DFT results

When Cu2AgAu3 (#123) is calculated with PBEsol+SOC, the DOS near E_F (about ±0.2 eV) is 0.290 states/eV per atom.

We ran r²SCAN on Mg5Au6 (Immm) and found that its elastic stiffness constant C11 is 138 GPa, its elastic stiffness constant C12 is 71.3 GPa, its elastic stiffness constant C13 is 53.8 GPa, its elastic stiffness constant C22 is 117 GPa, its elastic stiffness constant C23 is 83.5 GPa and its elastic stiffness constant C33 is 125 GPa.

We ran HSE06 on Ti2AlC MAX phase (P63/mmc) and found that its DOS near E_F (about ±0.2 eV) is 0.243 states/eV per atom.

We ran r²SCAN on Zn4Au2AgCa (#166) and found that its ε_1 at 633 nm is -17 and its Im(ε) at 633 nm is 16.

When SnKPS4 (#14) is calculated with r²SCAN, the ω_max is 589 cm⁻¹, the highest zone-center longitudinal optical phonon frequency is 589 cm⁻¹, the average phonon frequency ⟨ω⟩ is 210 cm⁻¹, the Debye temperature from the first moment of the phonon density of states is 402 K, the largest phonon band gap is 122 cm⁻¹ and the zero-point energy correction is 39.0 meV per atom.

When WMoTi2Pt2S12 (#5) (using the Pt2Sn2MoWS12 cell parameters) is calculated with rev-vdW-DF2, the ⟨d_NN⟩ is 2.383 Å and the average nearest-neighbor distance at the 6-coordinate Ti site is 2.521 Å.

We ran r²SCAN on V2Gd2O7 (#227) and found that its calculated bandgap energy is 0.00 eV.

When Ta2Si (#62) is calculated with r²SCAN, the heat of formation is -0.58 eV atom⁻¹. Experiment gives Ta2Si (I4/mcm) a formation enthalpy of -29.3 kcal/mol (298 K).

We ran G0W0+BSE on cubic perovskite CaRbH3 (+0.8% (001) biaxial strain) and found that its E_b^exc of the direct-exciton ground state is 0.676 eV, its energy of the lowest optically active exciton is 5.249 eV and its 589 nm refractive index with excitonic contributions included is 1.813.

When VTiCa2O6 (#14) is calculated with r2SCAN+U, the electron m* (∥ b) is 0.57 m_0, the m_e*[100] is 0.80 m_0 and the effective mass of electrons along the ab-plane normal is 19 m_0.

We ran MACE-MPA-0 (machine-learned potential) on ZrNi6Al (P4/mmm) (at 8 GPa) (remark: without LO-TO splitting) and found that its highest optical phonon frequency at Γ is 322 cm⁻¹.

When SrO2 (#139) is calculated with HSE06, the calculated minimum direct band gap is 4.68 eV and the calculated E_g (with SOC) is 4.67 eV.

When protoenstatite (MgSiO3) (calculated at 300 K) is calculated with r²SCAN, the 50% thermal conductivity accumulation frequency is 108 cm⁻¹ and the 90% thermal conductivity accumulation frequency is 326 cm⁻¹.

When Co2Bi11O20 (#1) is calculated with r2SCAN+U, the elastic stiffness constant C24 is -4.7 GPa, the elastic stiffness constant C25 is -2.0 GPa, the elastic stiffness constant C26 is 0.5 GPa, the elastic stiffness constant C34 is -4.8 GPa, the elastic stiffness constant C35 is 2.3 GPa and the elastic stiffness constant C36 is -10.8 GPa.

When Al2CaTe4 (#66) is calculated with r2SCAN+rVV10, the b-axis hole effective mass is 0.35 m_0, the m*_h,∥c is 0.68 m_0 and the hole effective mass along the a axis is 0.87 m_0.

We ran r²SCAN on SrCa4Rh (Immm) and found that its C_abs/V of a small sphere in water (400–700 nm) is 52 μm²/μm³ and its C_abs/V of a small sphere in water (700–1350 nm) is 8.2 μm²/μm³.